Computed values

Q: What does r2SCAN give for Ba4O8TeV2 in No. 9?
A: The calculated density is 4.71 g cm⁻³ and the atomization energy per atom is 5.79 eV/atom.

Q: What does r2SCAN give for Mo4NbTi in No. 35?
A: The average DOS within approximately ±0.2 eV of the Fermi level is 0.794 states/eV per atom.

Task: estimate the r2SCAN result for ErZnAl in P63/mmc.
Answer: unscreened plasma frequency 4.68 eV, root mean square (RMS) electron velocity on the Fermi surface 5.13 ×10⁵ m/s, product of electrical resistivity ρ and carrier mean free path λ 13.1 ×10⁻¹⁶ Ω m², minimum plasma frequency 4.17 eV, plasma frequency along the direction where it is highest 4.91 eV and ρλ along the most favorable axis 12.8 ×10⁻¹⁶ Ω m²

Task: estimate the BLYP result for TlPtF3 in Pm-3m.
Answer: frequency of the lowest Γ-point optical mode (negative values denote imaginary frequencies) 28.63 cm-1

Q: What does PBEsol give for a BClN2Zr(100) slab in No. 119 (film thickness 5.9 Å)?
A: The surface energy σ is 0.8 J m⁻².

Q: What does r2SCAN give for Li2O4PbZn in No. 10?
A: The computed band gap is 1.5 eV.

Task: estimate the r2SCAN+rVV10 result for AgAlTe2 (silver aluminium telluride) in No. 31.
Answer: averaged Ag self-IFC 56 N/m, averaged Al self-IFC 125 N/m and averaged Te self-IFC 116 N/m

Task: estimate the SOGGA11-X result for EuFMnSb in No. 59 (under an applied pressure of 3 GPa).
Answer: computed band gap 2.8 eV

Task: estimate the HSE06 fit to orders result for AuF4 in Fdd2 (transition: Néel).
Answer: Curie–Weiss temperature ΘCW from a spin-model fit to HSE06 energies of magnetic orders -26 K

Task: estimate the r2SCAN result for Mo2Rh3Ir3 in Pm.
Answer: V/N 14 Å³ per atom

Task: estimate the r2SCAN+rVV10 result for Re3S2Se2Te2 in No. 156.
Answer: average DOS within approximately ±0.2 eV of the Fermi level 0.809 states/eV per atom

Task: estimate the HSE06 result for GeSn4C in Cm (at 4.5 GPa).
Answer: V/N 24 Å³ per atom

Q: What does PBEsol+DMFT give for CrNV in No. 157 (m/n superlattice, m = 1, n = 1)?
A: The maximum long-time d-shell magnetic moment in the paramagnetic phase is 0.386 μ_B, the largest instantaneous d-shell magnetic moment is 2.032 μ_B and the mass enhancement m*/m is 1.401.

Task: estimate the r2SCAN result for Ga2IrMg6 in No. 189.
Answer: reflectivity at 450 nm 62 %, reflectivity at 550 nm 69 %, reflectivity at 633 nm 70 % and reflectivity at 650 nm 70 %

Task: estimate the r2SCAN result for V4Mo3Al in P4/mmm.
Answer: imaginary part of the dielectric constant due to interband transitions at 3 eV 25 and imaginary part of the dielectric constant due to interband transitions at 5 eV 13

Task: estimate the r2SCAN+rVV10 result for MgPSSe2 in No. 12.
Answer: effective mass of electrons 0.66 m0

Task: estimate the r2SCAN+rVV10 result for C5FeO5 in No. 15.
Answer: effective mass of electrons 3.72 m0

Task: estimate the r2SCAN+rVV10 with HSE06 band edges result for hexagonal GdInO3(10-10) contacted by tetragonal WSi2(001) (remark: this method failed a lab check: a barrier's change between two metals on one substrate; 4f levels left out).
Answer: n-SBH 0.395 eV and p-SBH 3.15 eV

Q: What does r2SCAN give for B2CNi2Tb in No. 139?
A: The reflectivity at 450 nm is 52 %, the reflectivity at 550 nm is 49 %, the reflectivity at 633 nm is 51 % and the reflectivity at 650 nm is 51 %.

Q: What does r2SCAN give for AlCNSi in No. 156 (temperature: 300, grain: 20)?
A: The LTC in the direction of easiest heat flow at 300 K from the phonon Boltzmann equation at the r2SCAN level is 333.97 W m⁻¹ K⁻¹, the average lattice thermal conductivity κL at 300 K without isotope scattering (Boltzmann transport equation, r2SCAN) is 308.68 W m⁻¹ K⁻¹, the relative weight of four-phonon processes in the scattering of heat-conducting phonons at 300 K (r2SCAN Boltzmann transport) is 1.6 %, the Λ50 at 300 K (phonon BTE, r2SCAN) is 452.2 nm, the κ_lat along the a axis at 300 K from the phonon Boltzmann equation in r2SCAN is 333.97 W m⁻¹ K⁻¹ and the phonon thermal conductivity along b at 300 K from r²SCAN Boltzmann transport calculations is 333.97 W m⁻¹ K⁻¹.

Q: What does r2SCAN+rVV10 give for Gd4Po3S4 in No. 12?
A: The magnetic moment per atom is 0.0 μB/atom.

Q: What does r2SCAN give for Al3NNb3 in No. 227?
A: The bulk modulus B is 196 GPa.

Q: What does PBE0 give for a defect pair of tungsten replacing indium and hafnium replacing indium in InGaZnO4 (indium gallium zinc oxide) in No. 10 (long-range-ordered alloy) (remark: Hf_In–W_In(+4) may not be converged; W_In(+3) may not be converged)?
A: The Eb for Hf_{In}• + W_{In}••• ⇌ (Hf_{In}–W_{In})•••• (isolated defects minus complex) is -0.53 eV.

Q: What does r2SCAN give for La3Pt3InGaSn in Pm?
A: The transverse wave speed cT in a polycrystalline solid is 1.914 km s⁻¹ and the Debye temperature from elastic constants is 224.0 K.